Calculated properties

C12H16N6NiO2S2 (P-1, triclinic) / r²SCAN+rVV10 / CBM effective mass 6.00 m_0
Ga4PtIr3Sr2 (P-4m2, tetragonal) / r²SCAN / elastic shear modulus 40.9 GPa / Young's modulus 110 GPa / lateral contraction ratio ν 0.35 / density 10.7 g/cc / bulk modulus B 122 GPa / universal anisotropy index A^U 0.15
Nb2PdO6 (P42/mnm, tetragonal), transition: Néel / HSE06 fit to orders, Monte Carlo / Néel temperature from HSE06 energy mapping 8 K
Cs2Te5 (C2/m), on the lattice of Rb2Te5 / r²SCAN / lowest q = 0 optical phonon frequency ν_opt (minus sign if imaginary) 35.74 cm⁻¹
BeV12Nb4B9(1 0 3) slab (P4/mcc, tetragonal) / r²SCAN / surface formation energy 3.11 J/m²
cubic nickel diphosphide (Pa-3, cubic) / r²SCAN / single-axis rms displacement u_rms (Ni, 0 K) 0.035 angstrom / single-axis rms displacement u_rms (P, 0 K) 0.043 angstrom
SnAgSr2 (P4/mmm, tetragonal) / r²SCAN / width of the hyperbolic region 0.01 eV / average interband ε₂ between 800 and 2500 nm 26
junction between AlAs0.5625P0.4375 and GaAs0.75P0.25, strained to GaAs (001) / HSE06+SOC / conduction-band edge of GaAs0.75P0.25 above that of AlAs0.5625P0.4375 0.253 eV / valence-band edge of AlAs0.5625P0.4375 above that of GaAs0.75P0.25 -0.660 eV / theoretical bandgap of AlAs0.5625P0.4375 1.914 eV / theoretical bandgap of GaAs0.75P0.25 1.506 eV
Pt4KB4 (I4/m, tetragonal) / r²SCAN / theoretical bandgap energy 0.00 eV
Cs5AsSe4Cl2 (Amm2, orthorhombic) / r²SCAN+rVV10 / electron effective mass along b 0.87 m_0 / electron effective mass along c 1.2 m_0
Ag6Ga5Al (C2/m) / r²SCAN / electronic density of states at the Fermi level N(EF) 0.31 per eV per atom
IGZO (R3m, rhombohedral), Ti_Zn center, under the most favorable growth conditions for the defect / r²SCAN with HSE06 band edges (remark: further charges may be stable) / formation energy at the VBM for charge state +2 -5.39 eV / formation energy at the VBM for charge state +1 -2.49 eV / formation energy at the VBM for charge state 0 0.49 eV
Sn8Ge7Si (P1, triclinic), Al_Sn center (site 3 of 8), 1 out of 16 / HSE06 / DOS near EF (about ±0.4 eV) 0.112 states/eV per atom
ZnPd9Ti2 (P4/mmm, tetragonal) / r²SCAN / interband imaginary permittivity ε″ at 3 eV 24 / interband imaginary permittivity ε″ at 5 eV 6.0
Ca4Na4As3P (P-43m, cubic) / optB86b-vdW / average volume per atom 26.9 A^3/atom
HfGe (Pnma, orthorhombic) / r²SCAN / average volume per atom 18.2 A^3/atom